We ran r²SCAN on RbBe2B2O4(BO3) in Pmn21 and found that its switching barrier upper bound is 238 meV/atom, its polar well depth upper bound is 211 meV/atom, its ideal switching field upper bound is 312 MV/cm and its non-polar reference's energy above the crystal is 238 meV/atom.

We ran r²SCAN on GeSiON2 in P21 and found that its switching barrier upper bound is 323 meV/atom, its ideal switching field upper bound is 246 MV/cm and its non-polar reference's energy above the crystal is 323 meV/atom.